DFT results

When gamma-Ti3O5 (C2/c) (+3% shear strain between [010] and [100]) is calculated with r2SCAN (remark: doubtful: the average over energy may be far from the value at the Fermi level itself, and can even change the other way), the density of states within about 0.4 eV of the Fermi level is 0.679 states/eV per atom.
When VPtGa (Cmcm) (under uniaxial strain of -3% in the [010] direction) is calculated with r2SCAN, the density of states within about 0.4 eV of the Fermi level is 0.621 states/eV per atom and the largest spin moment on one atom is 1.764 μB.
We ran PBEsol on NiNbGe₂ (P4/nmm) (AFM stacking of FM (110) layers) (remark: doubtful: the average over energy may be far from the value at the Fermi level itself, and can even change the other way) and found that its density of states within about 0.4 eV of the Fermi level is 0.612 states/eV per atom.
We ran r²SCAN+SOC on NbVC (C2/m) and found that its density of states within about 0.4 eV of the Fermi level is 0.527 states/eV per atom.